First-principles data

| Crystal | Space group | Case | Method | Mean isomer shift δ with respect to InSb [mm/s] |
|---|---|---|---|---|
| La2Sb4ScZr | #10 | 121Sb nuclear gamma resonance (NGR) spectrum | r2SCAN+rVV10 | 1.20 |
| monoclinic CoSb2 | #14 | 121Sb nuclear gamma resonance (NGR) spectrum | r2SCAN | -0.34 |
| SrRhCuSb2 | P4/nmm | 121Sb Mössbauer spectrum | r2SCAN | 1.24 |
| Ba2BiRh4Sb3 | #115 | 121Sb nuclear gamma resonance (NGR) spectrum | r2SCAN | 1.15 |
| Ba3PtSb2 | #62 | 121Sb nuclear gamma resonance (NGR) spectrum | r2SCAN+rVV10 | 1.12 |
| AgSb3 | #166 | 121Sb nuclear gamma resonance (NGR) spectrum | r2SCAN+rVV10 | -2.26 |
| AsRu2Sb3 | #6 | 121Sb nuclear gamma resonance (NGR) spectrum | r2SCAN | -0.07 |
| Ca2Rh4Sb3Sn | #115 | 121Sb nuclear gamma resonance (NGR) spectrum | r2SCAN | 1.92 |
| Ca2Pd3Sb4Ti | #115 | 121Sb nuclear gamma resonance (NGR) spectrum | r2SCAN | 0.48 |
| AuSb2U | #129 | 121Sb nuclear gamma resonance (NGR) spectrum | r2SCAN | -0.28 |
| LaO12Sb5 | #166 | 121Sb nuclear gamma resonance (NGR) spectrum | r2SCAN | 3.44 |
| CH6Cl6N3Sb | #14 | 121Sb nuclear gamma resonance (NGR) spectrum | r2SCAN+rVV10 | 4.69 |
| BaCu3Sb2 | #12 | 121Sb nuclear gamma resonance (NGR) spectrum | r2SCAN | 0.88 |
| Ca3Cm2Sb3O14 | #2 | 121Sb nuclear gamma resonance (NGR) spectrum | r2SCAN | 8.24 |